Crystal  Space group  Method  Result
Rb₂UF₆ (dirubidium uranium hexafluoride)  Cmcm  r²SCAN+U  n(Rb 4p) per atom summed over filled states 6.0; centroid of the occupied Rb 4p PDOS (E_VBM = 0) -10.12 eV; n(U 6d) per atom summed over filled states 1.2; centroid of the occupied U 6d PDOS (E_VBM = 0) -5.63 eV; n(U 5f) per atom summed over filled states 2.6; centroid of the occupied U 5f PDOS (E_VBM = 0) -1.14 eV
NiZr  Pnma  r²SCAN  n(Zr 4d) per atom summed over filled states 3.1; zirconium 4d band centre (filled states only, Fermi level at zero) -2.33 eV; n(Ni 3d) per atom summed over filled states 8.8; nickel 3d band centre (filled states only, Fermi level at zero) -2.45 eV
GaCuPdNi  F-43m  r²SCAN  n(Ni 3d) per atom summed over filled states 8.9; nickel 3d band centre (filled states only, Fermi level at zero) -1.67 eV; n(Pd 4d) per atom summed over filled states 9.3; palladium 4d band centre (filled states only, Fermi level at zero) -3.82 eV; n(Cu 3d) per atom summed over filled states 9.7; copper 3d band centre (filled states only, Fermi level at zero) -2.85 eV
La3Y5O12  P1  r²SCAN  n(La 5d) per atom summed over filled states 1.2; centroid of the occupied La 5d PDOS (E_VBM = 0) -1.87 eV; n(La 4f) per atom summed over filled states 0.2; centroid of the occupied La 4f PDOS (E_VBM = 0) -0.97 eV; n(Y 4d) per atom summed over filled states 1.2; centroid of the occupied Y 4d PDOS (E_VBM = 0) -1.85 eV
AuZr2S4  Fd-3m  r²SCAN  n(Au 5d) per atom summed over filled states 9.6; gold 5d band centre (filled states only, Fermi level at zero) -4.33 eV; n(Zr 4d) per atom summed over filled states 2.7; n(S 3p) per atom summed over filled states 4.7; sulfur 3p band centre (filled states only, Fermi level at zero) -4.52 eV
C₂O₅F₂  P4₁2₁2  r²SCAN+rVV10  n(C 2p) per atom summed over filled states 1.4; centroid of the occupied C 2p PDOS (E_VBM = 0) -5.73 eV; n(O 2p) per atom summed over filled states 4.2; centroid of the occupied O 2p PDOS (E_VBM = 0) -3.09 eV; n(F 2p) per atom summed over filled states 5.3; centroid of the occupied F 2p PDOS (E_VBM = 0) -4.66 eV
RhMgTeO₆  P-31c  r²SCAN  n(O 2p) per atom summed over filled states 5.0; oxygen 2p band centre (filled states only, Fermi level at zero) -3.66 eV
TiMnSn  P63/mmc  r²SCAN  n(Sn 5p) per atom summed over filled states 3.4; tin 5p band centre (filled states only, Fermi level at zero) -3.52 eV
AlCa₃N₃  Cmce  r²SCAN  n(Al 3p) per atom summed over filled states 0.9; centroid of the occupied Al 3p PDOS (E_VBM = 0) -2.63 eV; n(N 2p) per atom summed over filled states 4.8; centroid of the occupied N 2p PDOS (E_VBM = 0) -1.57 eV
C8H8O6Zn  C2/c  r²SCAN+rVV10  n(O 2p) per atom summed over filled states 4.9; centroid of the occupied O 2p PDOS (E_VBM = 0) -3.31 eV
Al₂Cu₂Zr  I4/mmm  r²SCAN  n(Zr 4d) per atom summed over filled states 3.0; zirconium 4d band centre (filled states only, Fermi level at zero) -1.85 eV; n(Cu 3d) per atom summed over filled states 9.7; copper 3d band centre (filled states only, Fermi level at zero) -3.69 eV; n(Al 3p) per atom summed over filled states 2.6; aluminum 3p band centre (filled states only, Fermi level at zero) -3.42 eV
In₂PtNiBa  P4/nmm  r²SCAN  n(In 5s) per atom summed over filled states 1.4; indium 5s band centre (filled states only, Fermi level at zero) -5.61 eV; n(In 5p) per atom summed over filled states 2.3; indium 5p band centre (filled states only, Fermi level at zero) -2.70 eV